Simulation summary

r2SCAN+rVV10 run on C₂₂H₁₆F₆N₄O₈S₂U in P-1 finished: avg. Bader charge (N) = -1.33 e, avg. Bader charge (H) = 0.10 e, avg. Bader charge (U) = 3.03 e, avg. Bader charge (C) = 0.35 e, avg. Bader charge (O) = -1.26 e, avg. Bader charge (S) = 3.49 e
DFT (r2SCAN) run on Ti₄Mo₃Ni in Pmmm finished: modulus of rigidity (G) = 42.0 GPa, elastic modulus = 117 GPa, Poisson's coefficient ν = 0.39, theoretical density = 7.39 g/cc, K = 177 GPa, elastic anisotropy index Aᵁ = 0.63